| compound | symmetry | functional | calculated E_gap [eV] | experiment |
|---|---|---|---|---|
| villiaumite (sodium fluoride) | - | GW (G0W0 from PBE) | 10.57 | band gap = 11.5 eV (approximate) |
| CsAu3Se2 | P-3m1 | HSE06@PBE | 2.59 | - |